When monoclinic HfO2 is calculated with r2SCAN, the depth of the self-trapped hole's level is 1.34 eV and the hole self-trapping energy is 0.40 eV.
We ran r2SCAN+rVV10 on Tl3(CO3)F in No. 176 and found that its depth of the self-trapped hole's level is 2.06 eV and its hole self-trapping energy is 0.83 eV.
We ran r2SCAN on NbO(AsO4) in No. 85 and found that its depth of the self-trapped hole's level is 1.82 eV and its hole self-trapping energy is 0.60 eV.